First-principles data

r2SCAN+rVV10 run on amorphous Si54Al26La14B6 oxynitride with 45% N (remark: a learned potential made the glass) finished: harmonic heat capacity (500 K) = 0.766 J/(g K), harmonic heat capacity (600 K) = 0.814 J/(g K)
r2SCAN with HSE06 band edges run on HfTi3O8 (hafnium titanium oxide) (#2), N at the O position (NO), site 2i at 0.04 0.04 0.38, in the growth that favours it most (remark: further charges may be stable) finished: formation energy with Fermi level in mid gap = 1.88 eV
DFT-r2SCAN run on CaYbZn4 (Imm2) finished: plasma frequency = 3.84 eV, rms Fermi velocity = 4.29 ×10⁵ m/s, resistivity times mean free path = 15.4 ×10⁻¹⁶ Ω m², lowest plasma frequency = 3.57 eV, highest plasma frequency = 4.33 eV, resistivity times mean free path along best axis = 13.1 ×10⁻¹⁶ Ω m²
DFT (LDA) run on AlTi4N3 MAX phase finished: energy of formation = -1.80 eV/atom